First-principles data

Cu4Pd5 (I4/mmm, #139) was studied in DFT (r2SCAN), where its cell volume V (Z = 2) equals 243.2 Å³ and its volume per atom equals 13.51 Å³.

Al2Ti5C3 (R-3m, #166) was studied in DFT (PBE), where its cell volume (hexagonal axes, Z = 3) equals 398.4 Å³.

Within r²SCAN+U, CoFr3F6 (P-1, #2) is found to have a unit cell volume of 220.2 Å³ and a number of atoms in the cell of 10.

AlAgCs2Cl6 (Fm-3m, #225) was studied in DFT (r2SCAN), where its conventional cell volume equals 1072 Å³ and its number of formula units Z equals 4.

Within r²SCAN+rVV10, Ba2Si5N8 (Pmn21, #31) is found to have a cell volume (Z = 2) of 375.9 Å³ and a volume per atom of 12.53 Å³.

Within hybrid DFT (HSE06), AgW6Se8 (R-3, #148) is found to have a unit cell volume (hexagonal axes) of 947.0 Å³ and a number of atoms in the cell of 45.

Ba3CaZn4Sn4 (C2/m) was studied in SevenNet-l3i5 (machine-learned potential), where its unit cell volume equals 735.0 Å³ and its number of atoms in the cell equals 24.

fcc Ir (Fm-3m) was studied in SCAN, where its volume of the unit cell equals 54.32 Å³ and its number of atoms in the cell equals 4.

Within EAM (force field), Ni2Pt3Co3 (Immm, #71) is found to have a unit-cell volume of 195.5 Å³ and a number of atoms in the cell of 16.

Within rSCAN, NiTi5BSi2 (Amm2, #38) is found to have a unit-cell volume of 246.9 Å³ and a number of atoms in the cell of 18.

Sn2GeSiO8 (C2/m) was studied in DFT (PBE), where its cell volume V equals 256.2 Å³, its number of atoms in the cell equals 24 and its volume per atom equals 10.67 Å³.

Within PBE+U, NiZnLiF6 (P-31c, #163) is found to have a volume of the conventional unit cell (18 atoms) of 196.0 Å³.

Within PET-OMat-S (machine-learned potential), SnGa2Mn2 (P-3m1, #164) is found to have a volume of the unit cell (Z = 1) of 84.79 Å³ and a volume per atom of 16.96 Å³.

Within DFT (PBEsol), Sn5GeSi5C (Cm, #8) is found to have a cell volume of 569.5 Å³ and a number of formula units Z of 2.

SnRh (P63/mmc, #194) was studied in PET-MAD-S 1.6 (machine-learned potential), where its unit cell volume equals 76.03 Å³ and its number of formula units Z equals 2.

Within BEEF-vdW, Sn3HfO8 (I-42m, #121) is found to have a unit cell volume (Z = 2) of 285.5 Å³.

PbCs2ClI4Br (I4mm, #107) was studied in DFT (PBEsol), where its unit cell volume equals 727.5 Å³, its number of formula units Z equals 2 and its volume per atom equals 40.42 Å³.

Within RPBE+SOC, rock-salt titanium carbide (Fm-3m, #225) is found to have a unit cell volume of 82.93 Å³, a number of formula units Z of 4 and a volume per atom of 10.37 Å³.

Within DFT (r2SCAN), PtPd3As2 (Cmc21, #36) is found to have a cell volume (Z = 4) of 382.3 Å³ and a volume per atom of 15.93 Å³.

Pb2OF2 (Cmmm, #65) was studied in SevenNet-l3i5 (machine-learned potential), where its unit cell volume (10 atoms) equals 184.4 Å³.

Within r²SCAN+rVV10, TiEu2O4 (I4/mmm, #139) is found to have a unit cell volume of 183.8 Å³ and a number of formula units Z of 2.

Within DFT (PBEsol), HfTiGe2 (Pmmn) is found to have a cell volume (8 atoms) of 135.3 Å³.

Within DFT (r2SCAN), GaNiTi (P-62m, #189) is found to have a conventional cell volume of 122.4 Å³ and a number of atoms in the cell of 9.

Ga2Rh4Ba2AsP (Amm2, #38) was studied in HISS+SOC, where its volume of the unit cell (20 atoms) equals 414.5 Å³.

Within PBE0, CsReO4 (I41/a) is found to have a unit cell volume of 535.7 Å³ and a number of atoms in the cell of 24.

Within DFT (r2SCAN), LiCs2AsO4 (Cmc21, #36) is found to have a volume of the unit cell of 601.3 Å³, a number of atoms in the cell of 32 and a volume per atom of 18.79 Å³.

Within PET-MAD-S 1.6 (machine-learned potential), TiSe (titanium monoselenide) (P-6m2, #187) is found to have a conventional cell volume (Z = 1) of 34.32 Å³ and a volume per atom of 17.16 Å³.

Within SevenNet-0+D3(BJ) (machine-learned potential), ZnCdMg2S4 (P3m1, #156) is found to have a volume of the conventional unit cell of 178.1 Å³, a number of formula units Z of 1 and a volume per atom of 22.26 Å³.

Zn3Ag2La (P6/mmm, #191) was studied in DFT (r2SCAN), where its unit cell volume equals 115.1 Å³ and its number of atoms in the cell equals 6.

Al4Ni2NbTi (Pmm2, #25) was studied in RPBE, where its unit-cell volume equals 119.7 Å³ and its number of atoms in the cell equals 8.

high-temperature clinoenstatite (magnesium metasilicate) was studied in DFT (PBE), where its unit cell volume equals 422.2 Å³ and its number of atoms in the cell equals 40.

Within DFT (r2SCAN), PtIrGdCa (Amm2, #38) is found to have a cell volume of 178.0 Å³ and a number of formula units Z of 2.